First-principles data

Q: What does r²SCAN give for Ag5Sr6 in Immm?
A: The energy above hull is 69 meV/atom, the cohesive energy is 2.48 eV/atom, the states at Fermi level is 0.85 per eV per atom, the unenhanced Sommerfeld coefficient is 22.1 mJ/(mol K²) and the density is 4.97 g/cm³.

Task: estimate the r²SCAN+U result for tavorite LiCoSO4F.
Answer: isochoric heat capacity (50 K) 20.8 J/(mol K), isochoric heat capacity (100 K) 58.4 J/(mol K), isochoric heat capacity (200 K) 108.8 J/(mol K), isochoric heat capacity (298 K) 136.8 J/(mol K), isochoric heat capacity (600 K) 175.2 J/(mol K) and isochoric heat capacity (1000 K) 189.6 J/(mol K)

Task: estimate the PBEsol+DMFT result for Al2VTi5C4 in P-3m1.
Answer: electronic heat capacity coefficient γ 10.48 mJ/(mol K²)

Q: What does r²SCAN+rVV10 give for RhLaBr in R-3m?
A: The energy above hull is 32 meV/atom, the cohesive energy is 5.25 eV/atom, the states at Fermi level is 0.04 per eV per atom, the unenhanced Sommerfeld coefficient is 0.27 mJ/(mol K²) and the density is 6.26 g/cm³.

Q: What does r²SCAN give for SnTi2 in P6_3/mmc?
A: The lowest optical phonon at the zone centre (negative if imaginary) is 77.55 cm⁻¹, the mean linear thermal expansion coefficient at 300 K is 10.36 10⁻⁶/K, the thermal expansion coefficient across the c axis at 300 K is 8.649 10⁻⁶/K, the thermal expansion coefficient along the c axis at 300 K is 13.77 10⁻⁶/K, the mean Grüneisen parameter at 300 K is 1.768 and the heat capacity at constant pressure at 300 K is 72.21 J/(mol K).

Task: estimate the r²SCAN result for Sn2ZnCuCa in I-4m2.
Answer: energy above hull 69 meV/atom, cohesive energy 3.10 eV/atom, states at Fermi level 0.20 per eV per atom, unenhanced Sommerfeld coefficient 2.30 mJ/(mol K²), density 6.07 g/cm³ and formation energy with spin-orbit coupling -0.305 eV/atom

Task: estimate the r²SCAN+rVV10 result for Y2PTe in R-3m.
Answer: energy above hull 15 meV/atom, cohesive energy 5.51 eV/atom, states at Fermi level 0.37 per eV per atom, unenhanced Sommerfeld coefficient 3.52 mJ/(mol K²), density 5.44 g/cm³ and formation energy with spin-orbit coupling -1.819 eV/atom

Task: estimate the PBEsol+DMFT result for CoLaAs2 in P4/nmm.
Answer: electronic heat capacity coefficient γ 9.704 mJ/(mol K²)

Q: What does r²SCAN give for YbCmO4 in R-3m?
A: The cohesive energy is 5.76 eV/atom, the states at Fermi level is 0.69 per eV per atom, the unenhanced Sommerfeld coefficient is 1.96 ×10⁻⁴ k_B/K per atom, the density is 10.71 g/cm³, the net moment is 4 μB per formula unit and the formation energy with spin-orbit coupling is -2.964 eV/atom.

Task: estimate the r²SCAN result for ScGa2 in Imma.
Answer: vibrational entropy (50 K) 8.7 J/(mol K), vibrational entropy (100 K) 32.4 J/(mol K), vibrational entropy (200 K) 72.6 J/(mol K), vibrational entropy (298 K) 100.2 J/(mol K), vibrational entropy (600 K) 150.9 J/(mol K) and vibrational entropy (1000 K) 188.7 J/(mol K)

Q: What does r²SCAN give for IrLa2Si3 in P6/mmm?
A: The energy above hull is 0.0 meV/atom, the cohesive energy is 5.82 eV/atom, the states at Fermi level is 0.33 per eV per atom, the unenhanced Sommerfeld coefficient is 4.62 mJ/(mol K²), the density is 7.06 g/cm³ and the formation energy with spin-orbit coupling is -0.989 eV/atom.

Task: estimate the r²SCAN result for FeMnV6 in I4/mmm.
Answer: energy above hull 9 meV/atom, cohesive energy 4.58 eV/atom, states at Fermi level 0.70 per eV per atom, unenhanced Sommerfeld coefficient 13.20 mJ/(mol K²) and density 6.74 g/cm³

Task: estimate the r²SCAN+U result for CuEuP2O7 in P-1.
Answer: energy above hull 0.0 meV/atom, states at Fermi level 0.64 per eV per atom, unenhanced Sommerfeld coefficient 16.6 mJ/(mol K²) and density 5.04 g/cm³

Q: What does r²SCAN give for Au4Ag2Ca3 in C2/m?
A: The energy above hull is 31 meV/atom, the cohesive energy is 3.47 eV/atom, the states at Fermi level is 0.31 per eV per atom, the unenhanced Sommerfeld coefficient is 6.66 mJ/(mol K²), the density is 9.13 g/cm³ and the formation energy with spin-orbit coupling is -0.613 eV/atom.

Q: What does PBEsol+DMFT give for AgAu4Ti in C2/m (at the lattice parameters of HfAu4Ag)?
A: The electronic heat capacity coefficient γ is 13.590 mJ/(mol K²).

Q: What does r²SCAN give for Sn2La6CO in Fm-3m?
A: The energy above hull is 0.0 meV/atom, the cohesive energy is 5.24 eV/atom, the states at Fermi level is 0.56 per eV per atom, the unenhanced Sommerfeld coefficient is 13.3 mJ/(mol K²), the density is 6.72 g/cm³ and the formation energy with spin-orbit coupling is -1.181 eV/atom.

Q: What does r²SCAN give for In7Sr2 in P-3m1?
A: The energy above hull is 17 meV/atom, the cohesive energy is 2.69 eV/atom, the states at Fermi level is 0.43 per eV per atom, the unenhanced Sommerfeld coefficient is 9.09 mJ/(mol K²) and the density is 6.37 g/cm³.

Task: estimate the r²SCAN result for MgLa2Ca in Immm.
Answer: energy above hull 53 meV/atom, cohesive energy 2.93 eV/atom, states at Fermi level 0.88 per eV per atom, unenhanced Sommerfeld coefficient 8.24 mJ/(mol K²) and density 4.08 g/cm³

Task: estimate the r²SCAN+U result for CaNiC2O6 in R-3.
Answer: isochoric heat capacity (50 K) 20 J/(mol K), isochoric heat capacity (100 K) 68 J/(mol K), isochoric heat capacity (200 K) 124 J/(mol K), isochoric heat capacity (298 K) 155 J/(mol K), isochoric heat capacity (600 K) 206 J/(mol K) and isochoric heat capacity (1000 K) 230 J/(mol K)

Q: What does r²SCAN give for Ga9Pd4La11 in Cmmm?
A: The energy above hull is 45 meV/atom, the cohesive energy is 4.28 eV/atom, the states at Fermi level is 0.55 per eV per atom, the unenhanced Sommerfeld coefficient is 31.2 mJ/(mol K²) and the density is 7.09 g/cm³.

Task: estimate the r²SCAN+U result for MnHfAs2O8 in I-4m2.
Answer: vibrational entropy (50 K) 12 J/(mol K), vibrational entropy (100 K) 53 J/(mol K), vibrational entropy (200 K) 148 J/(mol K), vibrational entropy (298 K) 227 J/(mol K), vibrational entropy (600 K) 400 J/(mol K) and vibrational entropy (1000 K) 542 J/(mol K)

Task: estimate the r²SCAN+rVV10 result for InCu2BaSe4 in I-42m.
Answer: energy above hull 84 meV/atom, cohesive energy 3.84 eV/atom, states at Fermi level 0.48 per eV per atom, unenhanced Sommerfeld coefficient 8.96 mJ/(mol K²) and density 5.79 g/cm³

Task: estimate the r²SCAN result for Mo5Ge3C in P6_3/mcm.
Answer: energy above hull 78 meV/atom, cohesive energy 5.34 eV/atom, states at Fermi level 0.65 per eV per atom, unenhanced Sommerfeld coefficient 13.68 mJ/(mol K²) and density 9.34 g/cm³

Task: estimate the PBEsol+DMFT result for the (11-20) surface of LiRuO3 in R-3c (5.1 Å film).
Answer: electronic heat capacity coefficient γ 11.870 mJ/(mol K²)

Task: estimate the r²SCAN+rVV10 result for ordered Mg0.4Cd0.2Zn0.4Se in Imm2.
Answer: vibrational entropy (50 K) 10.8 J/(mol K), vibrational entropy (100 K) 27.4 J/(mol K), vibrational entropy (200 K) 54.0 J/(mol K), vibrational entropy (298 K) 72.2 J/(mol K), vibrational entropy (600 K) 105.8 J/(mol K) and vibrational entropy (1000 K) 131.0 J/(mol K)

Q: What does r²SCAN give for Al2GaZn5 in Pbam?
A: The energy above hull is 52 meV/atom, the cohesive energy is 2.12 eV/atom, the states at Fermi level is 0.28 per eV per atom, the unenhanced Sommerfeld coefficient is 5.36 mJ/(mol K²) and the density is 6.16 g/cm³.

Task: estimate the r²SCAN+rVV10 result for Sc4SbTe3 in I4/mmm.
Answer: energy above hull 50 meV/atom, cohesive energy 4.67 eV/atom, states at Fermi level 0.58 per eV per atom, unenhanced Sommerfeld coefficient 10.88 mJ/(mol K²), density 5.65 g/cm³ and formation energy with spin-orbit coupling -1.267 eV/atom

Q: What does r²SCAN give for Ca3SF3 in R-3?
A: The vibrational entropy (50 K) is 8.4 J/(mol K), the vibrational entropy (100 K) is 43.4 J/(mol K), the vibrational entropy (200 K) is 121.8 J/(mol K), the vibrational entropy (298 K) is 182.0 J/(mol K), the vibrational entropy (600 K) is 297.5 J/(mol K) and the vibrational entropy (1000 K) is 385.0 J/(mol K).

Task: estimate the PBEsol+DMFT result for Ni4PdCo in P3m1.
Answer: electronic heat capacity coefficient γ 112.62 mJ/(mol K²)

Task: estimate the PBEsol+DMFT result for the (110) surface of MnN in I4/m (film 5.3 angstroms in thickness).
Answer: electronic heat capacity coefficient γ 9.024 mJ/(mol K²)

Q: What does r²SCAN give for Pd8Er3Sb4 in Fm-3m (remark: 4f levels left out)?
A: The energy above hull is 35 meV/atom, the states at Fermi level is 0.56 per eV per atom, the unenhanced Sommerfeld coefficient is 19.8 mJ/(mol K²), the density is 10.81 g/cm³ and the formation energy with spin-orbit coupling is -0.876 eV/atom.

Task: estimate the r²SCAN, quasi-harmonic to first order, at constant pressure, with the electrons' part, if any result for ReNiBa2O6 in Fm-3m.
Answer: heat capacity at constant pressure at 300 K by r2SCAN 217 J/(mol K)